Q: What does DFT (r2SCAN) give for monoclinic CeN4Pr2Sm (space group P2/m, #10)?
A: The energy above hull (E_hull) is 7 meV atom⁻¹, the N(EF) is 0.41 per eV per atom, the bare Sommerfeld coefficient is 7.68 mJ/(mol K²) and the ρ is 7.78 g/cm3.

Task: estimate the DFT (r2SCAN) result for tetragonal MnPd12Zr3 (space group P4/mmm, #123).
Answer: energy above hull (E_hull) 0.0 meV atom⁻¹, cohesion energy 5.09 eV atom⁻¹, N(EF) 0.18 per eV per atom, bare Sommerfeld coefficient 6.9 mJ/(mol K²) and ρ 10.59 g/cm3

Task: estimate the DFT (r2SCAN) result for orthorhombic Ir2Pt (space group Immm, #71).
Answer: energy above hull (E_hull) 74 meV atom⁻¹, cohesion energy 6.57 eV atom⁻¹, N(EF) 1.19 per eV per atom, bare Sommerfeld coefficient 8.43 mJ/(mol K²), ρ 22.05 g/cm3 and E_form (SOC) 0.072 eV atom⁻¹

Q: What does DFT (r2SCAN) give for orthorhombic AlCa3GaSn2 (space group Imm2, #44)?
A: The energy above hull (E_hull) is 5 meV atom⁻¹, the cohesion energy is 3.37 eV atom⁻¹, the N(EF) is 0.26 per eV per atom, the bare Sommerfeld coefficient is 4.27 mJ/(mol K²), the ρ is 3.89 g/cm3 and the E_form (SOC) is -0.631 eV atom⁻¹.